r2SCAN+U gives In2GaCrO6 (R3) a shear modulus of 87.5 GPa, a Young's modulus of 228 GPa, a Poisson ratio of 0.30, a density of 6.76 g/cm³, a hydrostatic bulk modulus of 188 GPa and a universal anisotropy index of 0.21.
DFT-r2SCAN predicts that Ba3CoN2F (P4/mmm) has a shear modulus of 31.1 GPa, a Young's modulus of 80.4 GPa, a Poisson ratio of 0.29, a density of 5.74 g/cm³, a hydrostatic bulk modulus of 62.7 GPa and a universal anisotropy index of 1.7.
DFT-r2SCAN predicts that BaNiCuZn (R3m) has a shear modulus of 20.9 GPa, a Young's modulus of 56.0 GPa, a Poisson ratio of 0.34, a density of 6.31 g/cm³, a hydrostatic bulk modulus of 56.3 GPa and a universal anisotropy index of 2.3.
DFT-r2SCAN predicts that ZnZr6Cl12 (R-3) has a shear modulus of 17 GPa and a Young's modulus of 42 GPa.